formula, symmetry, functional, bulk modulus [GPa]
Au3AgCsRbP2, Cm, DFT (PBEsol), 34